r2SCAN+rVV10 with HSE06 band edges gives tetragonal ScVO₄(101) with a cubic ScAl₃(110) overlayer (remark: this method failed a lab check: a barrier's change between two metals on one substrate) an n-type barrier height of 0.22 eV and a p-type barrier height of 3.92 eV. r2SCAN+rVV10 with HSE06 band edges gives Fm-3m Co2FeAl(111) on P-3m1 MgCl2(0001) (remark: this method failed a lab check: a barrier's change between two metals on one substrate) an n-type barrier height of 1.28 eV and a p-type barrier height of 5.72 eV. r2SCAN with HSE06 band edges predicts that ScSi on Si(110), with segregated Hf (remark: this method failed its lab check) has an n-type barrier height of 0.42 eV and a p-type barrier height of 0.69 eV. r2SCAN with HSE06 band edges predicts that Au on CdSe(10-10) (remark: this method failed a lab check: a barrier's change between two contacts on one III–V crystal; this method failed a lab check: a barrier's change between two nitrides or other such compounds on Si or Ge) has an n-type barrier height of 0.514 eV and a p-type barrier height of 0.901 eV. Experiment gives Au on CdSe a Schottky barrier for electrons of 0.49 eV (vacuum-cleaved, photoresponse). r2SCAN with HSE06 band edges predicts that the interface between VPd₂ and SiGe(100) (remark: this method failed its lab check) has an n-type barrier height of 0.73 eV and a p-type barrier height of 0.31 eV. r2SCAN+rVV10 with HSE06 band edges gives cubic SrO(100) with a tetragonal Nb₃Si(100) overlayer (remark: this method failed a lab check: a barrier's change between two metals on one substrate) an n-type barrier height of 1.18 eV and a p-type barrier height of 3.59 eV. HSE06 predicts that Te_Si at the TiSi(010)/Si(110) interface (1.59×10¹⁴ per cm²) (remark: an idealized interface; the same calculation in r2SCAN failed its lab check) has an electron Schottky barrier height of 0.28 eV and a p-type Schottky barrier height of 0.87 eV. r2SCAN+rVV10 with HSE06 band edges gives Ru(0001) on MgGa2O4(001) (spinel structure) an n-type barrier height of 1.45 eV. r2SCAN+rVV10 with HSE06 band edges gives P63/mmc MnAs(10-10) on I-42d MgSiAs2(100) (remark: this method failed a lab check: a barrier's change between two metals on one substrate) an n-type barrier height of 0.97 eV and a p-type barrier height of 0.78 eV. r2SCAN+rVV10 with HSE06 band edges gives monolayer PdS2 on Mg(0001) (remark: the sheet didn't stay whole; this method failed a lab check: a barrier's change between two contacts, against spectra) an n-type barrier height of 0.659 eV and a p-type barrier height of 1.58 eV. r2SCAN+rVV10 with HSE06 band edges gives 6H SiC(0001)B with a hexagonal HfB₂(0001) overlayer (remark: this method failed a lab check: a barrier's change between two metals on one substrate) an n-type barrier height of 0.53 eV and a p-type barrier height of 2.38 eV. r2SCAN gives Se_As at the Au(001)/GaAs(001) interface (1.56×10¹⁴ per cm²) (remark: a lone dopant may differ; an idealized interface; this method failed its lab check on Si and Ge) an electron Schottky barrier height of 0.29 eV and a p-type Schottky barrier height of 0.67 eV. r2SCAN+rVV10 with HSE06 band edges gives cubic GaN(110) with a body-centered cubic Ta(110) overlayer (remark: this method failed a lab check: a barrier's change between two metals on one substrate) an n-type barrier height of 0.37 eV and a p-type barrier height of 2.64 eV. r2SCAN+rVV10 with HSE06 band edges predicts that h-YInO₃(101̄0) with a tetragonal Ti₄O₅(100) overlayer (remark: this method failed a lab check: a barrier's change between two metals on one substrate) has an n-type barrier height of 0.02 eV and a p-type barrier height of 3.55 eV. r2SCAN with HSE06 band edges predicts that Ta on CdS(0001) (remark: this method failed a lab check: a barrier's change between two contacts on one III–V crystal; this method failed a lab check: a barrier's change between two nitrides or other such compounds on Si or Ge) has an n-type barrier height of 0.02 eV and a p-type barrier height of 2.14 eV. r2SCAN+rVV10 with HSE06 band edges gives hexagonal Si₃N₄(101̄0) with a hexagonal WB₂(101̄2) overlayer (remark: this method failed a lab check: a barrier's change between two metals on one substrate) an n-type barrier height of 3.34 eV and a p-type barrier height of 2.45 eV.